First-principles data

compound	symmetry	method	result
CsB3O5	P212121	PBE+D3	conventional cell volume (36 atoms) 497.9 Å³
MgTl$_{2}$HfTe$_{4}$	I$\bar{4}$2m	DFT (PBEsol)	conventional cell volume (16 atoms) 506.1 Å³
YSn2	Cmcm	DFT (r2SCAN)	conventional cell volume 316.4 Å³; number of formula units Z 4; volume per atom 26.37 Å³
K$_{2}$ClBr	R$\bar{3}$m	DFT (PBEsol)	conventional cell volume (hexagonal axes, 12 atoms) 393.2 Å³; volume per atom 32.77 Å³